Formula & Method & Remark & Film's out-of-plane static permittivity \\
\hline
SrF2(111) (Fm-3m)/Ru(0001) (P63/mmc) interface & r2SCAN+rVV10 & this method missed its lab check & 6.40 \\
BN(0001) (P63/mmc)/single-layer ZrS2 interface & r2SCAN+rVV10 & this method missed its lab check & 3.24 \\
ZrO2(100) (Pca21)/NiSi(001) (Pnma) interface & r2SCAN+rVV10 & this method missed its lab check & 21.0 \\